CrHfN4Ti2 (No. 160), at 8 GPa; PBEsol; ΔV/V0: -2.626 %
As2AuBa2Cu (No. 187), at 6 GPa; r2SCAN; ΔV/V0: -8.434 %